At the r2SCAN meta-GGA level, rhombohedral FeTi4C2N3 [R3m] shows a volume of the conventional unit cell (hexagonal axes, 30 atoms) of 282.1 Å³ and a volume per atom of 9.403 Å³.

At the r2SCAN+rVV10 level, trigonal PtCuTe2Cl [P3m1] shows a volume of the conventional unit cell of 120.9 Å³ and a number of atoms in the cell of 5.

According to DFT (PBE), cubic Zn16Co6FeNb6 [Fm-3m] has a volume of the conventional unit cell (116 atoms) of 1645 Å³ and a volume per atom of 14.18 Å³.

According to r2SCAN meta-GGA, orthorhombic ZnLa2O4 [Pnma] has a volume of the conventional unit cell of 482.4 Å³, a number of formula units Z of 4 and a volume per atom of 17.23 Å³.